Simulation summary

tetragonal Be4Cd3P16RuSn8 (space group I-4); r2SCAN meta-GGA; magnetic moment: 0.00 μB per atom
orthorhombic ordered Cs0.5Rb0.5SnI3 (space group Pmn21); r2SCAN+rVV10; magnetic moment: 0.00 μB per atom
YbB6 (space group Pm-3m); r2SCAN+D4; magnetic moment: 0.00 μB per atom
Rh3Si (space group P4/mmm); DFT-LDA; magnetic moment: 0.00 μB per atom
UON (space group Pnma); r2SCAN meta-GGA; magnetic moment: 0.00 μB per atom
monoclinic O8Os2Sr (space group C2/m); r2SCAN+rVV10; magnetic moment: 0.18 μB per atom
Zn7Be4Si5B2O24 (space group P1); HSE06 hybrid DFT; magnetic moment: 0.00 μB per atom
cubic FeGaMnTi (space group F-43m); optB88-vdW; magnetic moment: 0.48 μB per atom
trigonal Cl6Cs2CuRu (space group P-3m1); r2SCAN+rVV10; magnetic moment: 0.10 μB per atom
LiCaN (space group Pnma); r2SCAN+rVV10; magnetic moment: 0.00 μB per atom
cubic BiErPd (space group F-43m); LDA+U; magnetic moment: 0.98 μB per atom
IrNi3Ag4 (space group R3m); DFT (PBEsol); magnetic moment: 0.17 μB per atom
tetragonal Cu4MoTi5 (space group P4/mmm), on the lattice of Ti5MoRu4; HSE06 hybrid DFT; magnetic moment: 0.41 μB per atom
AlB2-type B2Cr, +3% biaxial strain in the (0001) plane; BEEF-vdW; magnetic moment: 0.54 μB per atom
rhombohedral F6MnV (space group R-3); r2SCAN meta-GGA (remark: not the ground state); magnetic moment: 0.49 μB per atom
YRh2Bi (space group P4/mmm); r2SCAN meta-GGA; magnetic moment: 0.12 μB per atom
triclinic C8H6EuNO8 (space group P-1); r2SCAN+rVV10; magnetic moment: 0.25 μB per atom
trigonal Al2FeMo3 (space group P3m1); DFT-LDA (remark: not the ground state); magnetic moment: 0.26 μB per atom
monoclinic As4Cd (space group P21/c); r2SCAN+rVV10; magnetic moment: 0.00 μB per atom
CsN3O4 (space group Pca21); r2SCAN meta-GGA; magnetic moment: 0.00 μB per atom
rhombohedral Br6InNa2Pu (space group R3); r2SCAN+U; magnetic moment: 0.50 μB per atom
VFePt2 (space group P4/mmm); r2SCAN meta-GGA; magnetic moment: 0.24 μB per atom
triclinic Ba2LaO6Ru (space group P-1); MS-B86bl (remark: not the ground state); magnetic moment: 0.30 μB per atom
tetragonal CaCo2Si2 (space group I4/mmm), on the lattice of CaAg2Si2; HSE06 hybrid DFT; magnetic moment: 0.64 μB per atom